Simulation summary

We ran r²SCAN+SOC on electron carriers in monoclinic ordered Ba<sub>0.75</sub>Sr<sub>0.25</sub>MgF<sub>4</sub> (No. 8) and found that its Seebeck coefficient at 300 K (doping 1e+18 per cm³) is -418 μV/K, its Seebeck coefficient at 300 K (doping 1e+19 per cm³) is -226 μV/K and its Seebeck coefficient at 300 K (doping 1e+20 per cm³) is -74 μV/K. We ran DFT-r2SCAN on tetragonal ordered LaCr<sub>2</sub>Si<sub>0.5</sub>Ge<sub>1.5</sub>C (No. 107) (remark: doubtful: the cell and its end members may not have kept one structure) and found that its energy of mixing from LaCr2Si2C and LaCr2Ge2C in the P4/mmm structure is -13.49 meV/atom. When BaSrMg2F8 (I-4) is calculated with DFT-r2SCAN, the volume is 15.3 Å³/atom. We ran r²SCAN+rVV10 on the (0001) surface of NiW2Se4Cl2 (P-3m1) and found that its surface ionization energy is 5.40 eV. When rhombohedral La-Mg-Al compound La<sub>2</sub>Mg<sub>15</sub>Al<sub>2</sub> (No. 166) is calculated with DFT-r2SCAN, the quadrupole coupling size (Al) is 4.45 MHz and the highest NQR line (Al) is 1.33 MHz. When MoCr4Mg (F-43m) is calculated with r²SCAN+rVV10, the density of states within about 0.2 eV of the Fermi level is 0.416 states/eV per atom. We ran DFT-r2SCAN on tetragonal Ca-Cu-Au compound Ca<sub>5</sub>Cu<sub>2</sub>Au (No. 140) and found that its energy of formation is -0.30 eV/atom. We ran r²SCAN with HSE06 band edges on N<sub>S</sub> in orthorhombic CdClS<sub>2</sub>Sb (No. 62) (Wyckoff position 4c at (0.24, 0.25, 0.33), growth conditions giving the defect its lowest formation energy) (remark: further charges may be stable) and found that its formation energy with Fermi level at valence band top (charge -1) is 3.73 eV. We ran DFT-r2SCAN on Co<sub>Ti</sub>[0] in cubic titanium cobalt silicide Ti<sub>4</sub>Co<sub>7</sub>Si<sub>6</sub> (No. 229) (34-atom host supercell, chemical potentials taken from the elemental phases) and found that its defect formation energy is 1.94 eV. When orthorhombic Ti-Pt-In compound TiPt<sub>4</sub>In (No. 63) is calculated with DFT-r2SCAN, the plasma frequency is 3.22 eV, the rms Fermi velocity is 3.78 ×10⁵ m/s, the resistivity times mean free path is 20.3 ×10⁻¹⁶ Ω m², the lowest plasma frequency is 2.66 eV, the highest plasma frequency is 3.54 eV and the resistivity times mean free path along best axis is 16.8 ×10⁻¹⁶ Ω m². We ran DFT-HSE06 on the H<sub>i</sub>-B<sub>Si</sub> associate in α-quartz O<sub>2</sub>Si (No. 154) (remark: B_Si–H_i(-2) is lower with its parts further apart; the host may rearrange around B_Si–H_i(-2)) and found that its binding energy (positive if they attract) (B_Si(-1) + H_i(-1) → B_Si–H_i(-2)) is -1.22 eV. We ran PET-OMat-S (machine-learned potential) on Ti4RhCu (P4/mmm) and found that its energy of formation is -0.36 eV/atom. When tetragonal europium silver indium sulfide EuAg<sub>2</sub>InS<sub>4</sub> (No. 121) is calculated with DFT-HSE06, the calculated band gap is 0.00 eV. We ran DFT-r2SCAN on the Sr<sub>Hf</sub>-La<sub>Zr</sub> associate in ordered Hf<sub>0.5</sub>Zr<sub>0.5</sub>O<sub>2</sub> (No. 7) (chemically ordered alloy) and found that its transition level above valence band (0/-1) is 0.17 eV and its transition level above valence band (-1/-3) is 0.61 eV. We ran DFT-r2SCAN on orthorhombic Ca-Cu-Ag-Al compound CaCu<sub>2</sub>AgAl<sub>2</sub> (No. 65) and found that its width of hyperbolic range is 0.00 eV and its mean interband ε2 from 800 to 2500 nm is 32. We ran DFT-HSE06 on orthorhombic cesium neptunium selenide Cs<sub>3</sub>NpSe<sub>4</sub> (No. 65) and found that its calculated least direct gap is 0.97 eV.